Calculated properties

strained cells' stresses (r2SCAN+rVV10) run on AlSb (F-43m) finished: longitudinal modulus, as AMSET was given it = 100 GPa
strained cells' stresses (r2SCAN+rVV10) run on Al₂P₄Sr₃ (#15) finished: longitudinal modulus, as AMSET was given it = 103 GPa
strained cells' stresses (r2SCAN+rVV10) run on Ba₃CeTe₇ (#44) finished: longitudinal modulus, as AMSET was given it = 52 GPa
strained cells' stresses (r2SCAN+rVV10) run on Se₂Si₂Te (#9) finished: longitudinal modulus, as AMSET was given it = 19 GPa
strained cells' stresses (r2SCAN+rVV10) run on BaMg2Sb2 (P-3m1) finished: longitudinal modulus, as AMSET was given it = 78 GPa
strained cells' stresses (r2SCAN+rVV10) run on AuCd₂GaTe₄ (#121), temperature: 300, bands: hse06, carriers: electrons, doping: 19 finished: longitudinal modulus, as AMSET was given it = 71 GPa
strained cells' stresses (r2SCAN+rVV10) run on PbSnGe2Te4 (R3m), temperature: 600, bands: hse06, carriers: holes, doping: 19 finished: longitudinal modulus, as AMSET was given it = 65 GPa